r2SCAN with spin–orbit coupling gives orthorhombic TaNbO₅ (Pnma, #62) a r²SCAN bandgap including SOC of 2.97 eV.
r2SCAN with spin–orbit coupling gives trigonal Pb₂TeI₂ (P-3m1, #164) a r²SCAN bandgap including SOC of 0.92 eV.
r2SCAN with spin–orbit coupling gives CoScO₃ perovskite a r²SCAN bandgap including SOC of 1.27 eV.
r2SCAN with spin–orbit coupling gives tetragonal NaInSnF₆ (P4₂nm, #102) a r²SCAN bandgap including SOC of 3.96 eV.
r2SCAN with spin–orbit coupling predicts that monoclinic ordered Hf₀.₅Ti₀.₅S₂ (P2/m, #10) has a r²SCAN bandgap including SOC of 0.55 eV.
r2SCAN with spin–orbit coupling gives monoclinic PbMgSn₂Cl₈ (P2/m, #10) a r²SCAN bandgap including SOC of 2.68 eV.
r2SCAN with spin–orbit coupling gives tetragonal K₂SeCl₄ (I4/mmm, #139) a r²SCAN bandgap including SOC of 2.42 eV.
r2SCAN with spin–orbit coupling predicts that monoclinic NH₄HS₂O₇ (P2₁/c, #14) has a r²SCAN bandgap including SOC of 6.33 eV.
r2SCAN with spin–orbit coupling gives orthorhombic YCuSnS₃ (Ama2, #40) a r²SCAN bandgap including SOC of 1.54 eV.
r2SCAN with spin–orbit coupling predicts that triclinic C₁₄H₁₄BrN (P-1, #2) has a r²SCAN bandgap including SOC of 3.52 eV.
r2SCAN with spin–orbit coupling gives triclinic K₂GeSe₃ (P-1, #2) a r²SCAN bandgap including SOC of 2.04 eV.
r2SCAN with spin–orbit coupling predicts that K2SeBr6 (Fm-3m) has a r²SCAN bandgap including SOC of 1.69 eV.
r2SCAN with spin–orbit coupling gives rhombohedral Ba₈As₄Br₃Cl (R-3m, #166) a r²SCAN bandgap including SOC of 1.32 eV.
r2SCAN with spin–orbit coupling gives orthorhombic SrGeSe₂ (Pmn2₁, #31) a r²SCAN bandgap including SOC of 1.25 eV.
r2SCAN with spin–orbit coupling gives monoclinic SrP₃ (C2/m, #12) a r²SCAN bandgap including SOC of 0.58 eV.
r2SCAN with spin–orbit coupling gives triclinic K₄Bi₂O₅ (P-1, #2) a r²SCAN bandgap including SOC of 3.03 eV.
r2SCAN with spin–orbit coupling predicts that Ca2PO3N (Pnma) has a r²SCAN bandgap including SOC of 4.62 eV.
r2SCAN with spin–orbit coupling predicts that C13H13F3O2 (P-1) has a r²SCAN bandgap including SOC of 4.00 eV.
r2SCAN with spin–orbit coupling gives orthorhombic CsRb₂OCl (Amm2, #38) a r²SCAN bandgap including SOC of 1.02 eV.
r2SCAN with spin–orbit coupling predicts that tetragonal Ag₂ScAlTe₄ (I-4, #82) has a r²SCAN bandgap including SOC of 1.51 eV.
r2SCAN with spin–orbit coupling gives hexagonal LiBa₂CuAs₂ (P-6m2, #187) a r²SCAN bandgap including SOC of 0.63 eV.
r2SCAN with spin–orbit coupling predicts that monoclinic CH₆GeI₃N₃ (P2₁/c, #14) has a r²SCAN bandgap including SOC of 2.75 eV.
r2SCAN with spin–orbit coupling gives PdTeBrCl (P-1) a r²SCAN bandgap including SOC of 0.99 eV.
r2SCAN with spin–orbit coupling predicts that ilmenite-type CdGeO₃ has a r²SCAN bandgap including SOC of 2.31 eV.